According to HSE06 with spin–orbit coupling, positive charge carriers (holes) in Zn3SeS2 (space group Cc) has a Seebeck coefficient (1e+18 cm⁻³ doping, 900 K) of 711 μV/K, a Seebeck coefficient (1e+19 cm⁻³ doping, 900 K) of 513 μV/K, a Seebeck coefficient (1e+20 cm⁻³ doping, 900 K) of 319 μV/K and a Seebeck coefficient (1e+21 cm⁻³ doping, 900 K) of 147 μV/K.

At the HSE level, a Li interstitial defect in alpha-gallium sesquioxide shows a trap level E_t − E_v (0/+1) of 4.60 eV and a trap depth E_c − E_t (0/+1) of 0.02 eV.